Calculated properties

When RbSb in P2₁2₁2₁ (temperature: 600, carriers: holes, doping: 19) is calculated with r²SCAN's bands with HSE06's correction to the gap (with spin-orbit coupling), the theoretical band gap in the presence of spin-orbit coupling is 1.06 eV. Experiment gives RbSb (P212121) a band gap of 0.88 eV.
We ran r2SCAN on La₂Ru₃RhSi₄ in P-4m2 and found that its per-atom electron population of the occupied La(5d) states is 2.1, its normalized first moment of the occupied La 5d projected density of states about EF is -2.89 eV, its per-atom electron population of the occupied La(4f) states is 0.2, its normalized first moment of the occupied La 4f projected density of states about EF is -2.11 eV, its per-atom electron population of the occupied Ru(4d) states is 7.5 and its normalized first moment of the occupied Ru 4d projected density of states about EF is -2.58 eV.